We ran perturbation theory (r2SCAN) on monoclinic Hg2CdS3 in Cc, #9 and found that its electronic permittivity, as AMSET was given it is 8.6. When AlTaO4 in C2/m is calculated with perturbation theory (r2SCAN), the electronic permittivity, as AMSET was given it is 3.7. When tetragonal MgZnSi2Sb4 in I-4, #82 is calculated with perturbation theory (r2SCAN), the electronic permittivity, as AMSET was given it is 12.9. We ran perturbation theory (r2SCAN) on tetragonal Ga4GeSb2Te in I-42m, #121 (temperature: 600, bands: hse06, carriers: holes, doping: 19) and found that its electronic permittivity, as AMSET was given it is 14.5. When rhombohedral TlAgBi2Se4 in R-3m, #166 (temperature: 600, bands: hse06, carriers: electrons, doping: 19) is calculated with perturbation theory (r2SCAN), the electronic permittivity, as AMSET was given it is 17.8. When tetragonal In2TeSe2 in I41md, #109 is calculated with perturbation theory (r2SCAN), the electronic permittivity, as AMSET was given it is 6.0. We ran perturbation theory (r2SCAN) on rhombohedral CdAlBiTe in R3m, #160 (temperature: 600, bands: hse06, carriers: holes, doping: 19) and found that its electronic permittivity, as AMSET was given it is 11.5. We ran perturbation theory (r2SCAN) on monoclinic K3SiTe3 in C2/m, #12 and found that its electronic permittivity, as AMSET was given it is 4.6. We ran perturbation theory (r2SCAN) on rhombohedral ZrSnO3 in R3m, #160 (temperature: 900, bands: hse06, carriers: holes, doping: 19) and found that its electronic permittivity, as AMSET was given it is 5.3. When orthorhombic PtI2 in Pnnm, #58 (temperature: 600, bands: hse06, carriers: electrons, doping: 19) is calculated with perturbation theory (r2SCAN), the electronic permittivity, as AMSET was given it is 5.8.